DFT results

Fe2Nb2O7 (space group Imm2, orthorhombic); r2SCAN+U; calculated lowest direct bandgap: 1.30 eV
dimanganese trioxide (Mn2O3) (space group R-3, rhombohedral); r2SCAN+U; calculated lowest direct bandgap: 1.42 eV; vs experiment: Mn2O3 (ζ, perovskite, P-1): band gap 0.45 eV (direct)